Calculated properties

We ran r²SCAN on tetragonal CuPd₄Ba₂Sb₃ (P4̄m2) and found that its ħω_p (intraband, unscreened) is 3.89 eV, its lowest of the three principal unscreened plasma energies is 2.95 eV, its lowest bulk plasmon energy is 11.85 eV, its plasmonic quality factor −ε_1/ε_2 at 633 nm is 0.10, its solar absorptance at zero transmittance is 48 % and its light transmittance τ_v of a 10 nm layer is 43 %. We ran r2SCAN+rVV10 on tetragonal Bi₂MgSr (P4/nmm) and found that its ħω_p (intraband, unscreened) is 4.70 eV, its lowest of the three principal unscreened plasma energies is 0.30 eV, its lowest bulk plasmon energy is 1.69 eV, its width of the transparent window on the high-energy side of the plasmon is 0.00 eV, its solar absorptance at zero transmittance is 51 % and its light transmittance τ_v of a 10 nm layer is 48 %. When RuIrGa2 (P4/mmm) is calculated with r²SCAN, the volume per atom is 13.6 Å^3/atom. When the yttrium indium oxide/lanthanum scandate heterojunction (substrate: LaScO₃(001)) is calculated with a dielectric-dependent hybrid + spin-orbit coupling, the valence-band offset (YInO₃ minus LaScO₃) is 0.130 eV, the theoretical E_g(YInO₃) is 4.737 eV and the theoretical E_g(LaScO₃) is 6.168 eV. We ran r²SCAN on triclinic VBiAgO₅ (P1̄) and found that its C45 is 12.0 GPa, its C46 is 3.3 GPa and its C56 is 3.7 GPa. We ran r2SCAN+rVV10 on orthorhombic In₃AsSe₃ (Pmn2₁) and found that its K/μ is 2.09, its longitudinal sound velocity v_L is 3.13 km s⁻¹, its speed of sound (transverse waves) is 1.69 km s⁻¹, its average sound velocity is 1.89 km s⁻¹, its Θ_D is 183 K and its κ_min is 0.38 W m-1 K-1. When monoclinic NpPd₂Cs₂S₄ (C2/m) is calculated with r2SCAN+rVV10, the net magnetic moment μ is 0.33 Bohr magnetons per atom. When Mn on Ga's site next to a vacancy of Ga in wurtzite GaN (P63mc) is calculated with r²SCAN, the pair binding energy for (Mn_Ga–V_Ga)²⁺ from Mn_Ga⁺ + V_Ga⁺ (> 0 is attractive) is 1.12 eV, the pair binding energy for (Mn_Ga–V_Ga)⁺ from Mn_Ga⁺ + V_Ga⁰ (> 0 is attractive) is 1.25 eV, the pair binding energy for (Mn_Ga–V_Ga)⁰ from Mn_Ga⁰ + V_Ga⁰ (> 0 is attractive) is 1.42 eV, the pair binding energy for (Mn_Ga–V_Ga)⁻ from Mn_Ga⁰ + V_Ga⁻ (> 0 is attractive) is 1.31 eV, the pair binding energy for (Mn_Ga–V_Ga)²⁻ from Mn_Ga⁻ + V_Ga⁻ (> 0 is attractive) is 1.17 eV and the pair binding energy for (Mn_Ga–V_Ga)³⁻ from Mn_Ga⁻ + V_Ga²⁻ (> 0 is attractive) is 0.35 eV. We ran r²SCAN on orthorhombic RhNiFeTa (Pmmm) and found that its local magnetic moment on Ta is -0.39 μ_B, its local magnetic moment on Fe is 2.39 μ_B, its local magnetic moment on Ni is 0.11 μ_B and its local magnetic moment on Rh is 0.14 μ_B. Measurements on MoCaO4 (I41/a) find a refractive index of 1.974 (powellite, tetragonal, at 589 nm). When scheelite-type MoCaO₄ is calculated with G0W0+BSE, the E_b^exc of the direct-exciton ground state is 1.387 eV, the lowest dipole-allowed exciton energy is 4.790 eV and the RI at 589 nm (incl. excitons) is 1.984. When holes in TeSe3O9 (Cc) is calculated with r2SCAN + spin-orbit coupling (remark: The holes are so heavy that they may hop rather than move in bands, which the calculation assumes), the S at carrier concentration 1e+18 cm⁻³ and T = 900 K is 815 μV/K, the S at carrier concentration 1e+19 cm⁻³ and T = 900 K is 617 μV/K, the S at carrier concentration 1e+20 cm⁻³ and T = 900 K is 418 μV/K and the S at carrier concentration 1e+21 cm⁻³ and T = 900 K is 218 μV/K. When ZrNbVN3 (Cm) is calculated with GGA-PBEsol, the frequency of the lowest Γ-point optical mode (negative values denote imaginary frequencies) is 202.7 cm^-1, the electron-phonon coupling strength λ is 0.275 and the electronic mean free path at T = 300 K is 5.059 nm. We ran r2SCAN + spin-orbit coupling on triclinic C₃₄H₂₈O₂ (P1̄) and found that its SOC-induced valence-band spin splitting is 0.00 meV, its valence-band spin-splitting coefficient α is 0.00 eV Å, its magnitude of the conduction-band spin splitting is 0.00 meV and its CB spin-splitting coefficient α is 0.00 eV Å. We ran r²SCAN on KAg2YF6 (R3) and found that its electron effective mass m* is 0.59 m0. When Ca2LaSe (P4/nmm) is calculated with r²SCAN, the volume per atom is 35.9 Å^3/atom. We ran r2SCAN with HSE06 band edges on the point defect Hᵢ in Sc₂MgSe₄ spinel and found that its (+/-) thermodynamic transition level above the valence band edge is 1.52 eV and its (+/-) thermodynamic transition level below the conduction band edge is 0.51 eV. We ran SOGGA11 on tetragonal NbAs (I4₁md) (+2.4% biaxial strain in the (100) plane) and found that its frequency of the lowest Γ-point optical mode (negative values denote imaginary frequencies) is 132.5 cm^-1. When a-Fe₀.₇₂Co₀.₁₈P₀.₁ is calculated with r²SCAN (remark: a learned potential made the glass; some cells are partly ordered), the harmonic specific heat at 500 K is 0.447 J/g·K and the harmonic specific heat at 600 K is 0.452 J/g·K. We ran r2SCAN+rVV10 on amorphous Zr70Ta30 oxide (remark: a learned potential made the glass) and found that its density is 6.249 g/cm^3, its Young's modulus E is 105.779 GPa, its avg. CN of cations is 6.315, its mean bond distance is 2.086 Å and its formation energy is -3.439 eV atom⁻¹. We ran r2SCAN+U on CoF3 (P4/mbm) and found that its theoretical smallest direct band-gap energy E_g,dir is 2.53 eV. We ran r2SCAN+rVV10 on monoclinic AlYSe₃ (Cm) and found that its theoretical smallest direct band-gap energy E_g,dir is 1.75 eV. We ran HSE on the (010) surface plane of orthorhombic ordered InP₀.₅As₀.₅ (Pmc2₁) (21.9 Å film) and found that its surface EA is 4.08 eV. As measured, ZrO2 (phase not stated) has a static permittivity of 25. When orthorhombic-I ZrO2 (Pbca) is calculated with r²SCAN, the static dielectric constant is 24.4. We ran r²SCAN on Y2Zr2O7 (P21) and found that its energy spacing of the two uppermost valence bands is 0.00 eV.